Q: What does r²SCAN give for tetragonal ZrNi$_4$P$_2$ (space group P4$_2$/mnm)?
A: The absorption of a small sphere in water (400 to 700 nm) is 18 μm²/μm³ and the absorption of a small sphere in water (700 to 1350 nm) is 6.3 μm²/μm³.

Q: What does r²SCAN give for orthorhombic MgPd$_2$Si$_2$ (space group Fmmm)?
A: The absorption of a small sphere in water (400 to 700 nm) is 19 μm²/μm³ and the absorption of a small sphere in water (700 to 1350 nm) is 5.2 μm²/μm³.

Task: estimate the r²SCAN result for orthorhombic SrPdGa$_4$ (space group Cmcm).
Answer: absorption of a small sphere in water (400 to 700 nm) 15 μm²/μm³ and absorption of a small sphere in water (700 to 1350 nm) 3.2 μm²/μm³

Task: estimate the r²SCAN+rVV10 result for Sb (space group Pmma).
Answer: absorption of a small sphere in water (400 to 700 nm) 5.3 μm²/μm³ and absorption of a small sphere in water (700 to 1350 nm) 1.4 μm²/μm³

Q: What does r²SCAN give for orthorhombic Mg$_8$Au$_2$In (space group Imm2)?
A: The absorption of a small sphere in water (400 to 700 nm) is 10 μm²/μm³ and the absorption of a small sphere in water (700 to 1350 nm) is 3.1 μm²/μm³.

Q: What does r²SCAN give for tetragonal Ti$_2$Ni$_2$Ir$_2$GaAl (space group P-4m2)?
A: The absorption of a small sphere in water (400 to 700 nm) is 10 μm²/μm³ and the absorption of a small sphere in water (700 to 1350 nm) is 2.9 μm²/μm³.

Task: estimate the r²SCAN result for tetragonal Y$_5$Pd$_4$Zn (space group P4/mmm).
Answer: absorption of a small sphere in water (400 to 700 nm) 31 μm²/μm³ and absorption of a small sphere in water (700 to 1350 nm) 7.3 μm²/μm³

Q: What does r²SCAN give for tetragonal Rh$_2$NbIn (space group P4/mmm)?
A: The absorption of a small sphere in water (400 to 700 nm) is 13 μm²/μm³ and the absorption of a small sphere in water (700 to 1350 nm) is 4.3 μm²/μm³.

Q: What does r²SCAN give for Ni6GaAl5 (space group Cmmm)?
A: The absorption of a small sphere in water (400 to 700 nm) is 19 μm²/μm³ and the absorption of a small sphere in water (700 to 1350 nm) is 10 μm²/μm³.

Q: What does r²SCAN give for monoclinic Y$_2$Ni$_5$B$_4$ (space group C2/m)?
A: The absorption of a small sphere in water (400 to 700 nm) is 19 μm²/μm³ and the absorption of a small sphere in water (700 to 1350 nm) is 5.6 μm²/μm³.

Q: What does r²SCAN give for tetragonal AuGa (space group I4/mcm)?
A: The absorption of a small sphere in water (400 to 700 nm) is 14 μm²/μm³ and the absorption of a small sphere in water (700 to 1350 nm) is 6.1 μm²/μm³.

Q: What does r²SCAN give for tetragonal Dy$_7$Co$_4$InGe$_{12}$ (space group P4/m)?
A: The absorption of a small sphere in water (400 to 700 nm) is 12 μm²/μm³ and the absorption of a small sphere in water (700 to 1350 nm) is 4.7 μm²/μm³.

Q: What does r²SCAN give for Y6C3TeS2 (space group C2/m)?
A: The absorption of a small sphere in water (400 to 700 nm) is 12 μm²/μm³ and the absorption of a small sphere in water (700 to 1350 nm) is 3.8 μm²/μm³.

Task: estimate the r²SCAN result for hexagonal YCo$_4$Si (space group P-6m2).
Answer: absorption of a small sphere in water (400 to 700 nm) 18 μm²/μm³ and absorption of a small sphere in water (700 to 1350 nm) 4.4 μm²/μm³

Task: estimate the r²SCAN result for orthorhombic Ca$_7$Rh$_{20}$B$_{14}$ (space group Fmmm).
Answer: absorption of a small sphere in water (400 to 700 nm) 17 μm²/μm³ and absorption of a small sphere in water (700 to 1350 nm) 6.0 μm²/μm³

Task: estimate the r²SCAN result for monoclinic LaNiIn (space group C2/m).
Answer: absorption of a small sphere in water (400 to 700 nm) 16 μm²/μm³ and absorption of a small sphere in water (700 to 1350 nm) 5.4 μm²/μm³

Q: What does r²SCAN give for orthorhombic La$_2$SnSi$_2$ (space group Cmmm)?
A: The absorption of a small sphere in water (400 to 700 nm) is 15 μm²/μm³ and the absorption of a small sphere in water (700 to 1350 nm) is 5.2 μm²/μm³.

Task: estimate the r²SCAN result for orthorhombic ZrNiCu (space group Cmcm).
Answer: absorption of a small sphere in water (400 to 700 nm) 15 μm²/μm³ and absorption of a small sphere in water (700 to 1350 nm) 5.3 μm²/μm³

Q: What does r²SCAN give for rhombohedral AuIn$_2$S (space group R-3m)?
A: The absorption of a small sphere in water (400 to 700 nm) is 18 μm²/μm³ and the absorption of a small sphere in water (700 to 1350 nm) is 4.8 μm²/μm³.

Q: What does r²SCAN give for tetragonal Sr$_2$Au$_4$Ga$_3$Al (space group P-4m2)?
A: The absorption of a small sphere in water (400 to 700 nm) is 22 μm²/μm³ and the absorption of a small sphere in water (700 to 1350 nm) is 5.1 μm²/μm³.

Q: What does r²SCAN give for tetragonal ScZrAs (space group P4/nmm)?
A: The absorption of a small sphere in water (400 to 700 nm) is 15 μm²/μm³ and the absorption of a small sphere in water (700 to 1350 nm) is 6.5 μm²/μm³.

Q: What does r²SCAN give for HfZrO (space group P3m1)?
A: The absorption of a small sphere in water (400 to 700 nm) is 17 μm²/μm³ and the absorption of a small sphere in water (700 to 1350 nm) is 4.9 μm²/μm³.

Task: estimate the r²SCAN result for orthorhombic Sc$_3$Pt$_4$Zn$_4$ (space group Immm).
Answer: absorption of a small sphere in water (400 to 700 nm) 18 μm²/μm³ and absorption of a small sphere in water (700 to 1350 nm) 4.1 μm²/μm³

Q: What does r²SCAN give for monoclinic ordered Hf$_{0.5}$Zr$_{2.5}$C$_2$ (space group C2/m)?
A: The absorption of a small sphere in water (400 to 700 nm) is 16 μm²/μm³ and the absorption of a small sphere in water (700 to 1350 nm) is 6.0 μm²/μm³.